First-principles data

- CuSn (P21/m): HSE lowest q = 0 optical phonon frequency ν_opt (minus sign if imaginary) 80.36 cm^-1
- tetragonal MgZn3Te4 (P-4m2): HSE lowest q = 0 optical phonon frequency ν_opt (minus sign if imaginary) 44.10 cm^-1
- L12 TiCo3 (Pm-3m): r²SCAN (remark: doubtful) lowest q = 0 optical phonon frequency ν_opt (minus sign if imaginary) 184.6 cm^-1
- Cs4BeAs2 (R-3m), on the lattice of Cs4BeP2: MACE-MPA-0 (machine-learned potential) lowest q = 0 optical phonon frequency ν_opt (minus sign if imaginary) 27.94 cm^-1
- cubic MgYZnGa (F-43m), using the MgYAuGa cell parameters: PET-MAD-S 1.6 (machine-learned potential) lowest q = 0 optical phonon frequency ν_opt (minus sign if imaginary) 104.0 cm^-1
- rhombohedral Si5C3 (R3m), ε_[0001] = -1%, uniaxial: non-SCC DFTB (tight binding) (remark: doubtful: it relaxed to a cell whose proportions differ from the given one's by over 8%) lowest q = 0 optical phonon frequency ν_opt (minus sign if imaginary) 117.8 cm^-1
- YAgO2 (P2/m): r²SCAN lowest q = 0 optical phonon frequency ν_opt (minus sign if imaginary) -97.49 cm^-1, ⟨ε_∞⟩ 4.673, direction-averaged n(0) 2.162
- hexagonal CsZnAs (P63/mmc): LDA lowest q = 0 optical phonon frequency ν_opt (minus sign if imaginary) 42.78 cm^-1